at 0 K, r2SCAN run on Ca12Be17O29 (F-43m) finished: largest clamped Pockels coefficient r = 0.13 pm/V, largest clamped n³r over the permittivity along the field = 0.08 pm/V, clamped n³r in the best direction = 0.61 pm/V